DFT results

| crystal | space group | functional | computed bandgap [eV] |
|---|---|---|---|
| Ba₂Mg₃ | Fdd2 | DFT-r2SCAN | 0.00 |